Computed values

Cd4GeTe2Se4 (Cc, no. 9)
functional: HSE06+D3
HSE06 bulk modulus: 35 GPa
shear modulus calculated with the HSE06 hybrid functional: 18 GPa
elastic modulus E at the HSE06 level: 46 GPa
Debye-averaged speed of sound: 1.92 km s⁻¹
minimum single-crystal shear modulus G_min: 16.2 GPa